First-principles data

1. YPtCu4 (F-43m): r2SCAN distance to the convex hull 38 meV per atom, cohesive energy of the solid 4.64 eV per atom, DOS(EF) 0.67 per eV per atom, bare Sommerfeld coefficient 9.48 mJ/(mol K²), density 10.42 g/cm3, spin-orbit-corrected formation energy per atom -0.402 eV per atom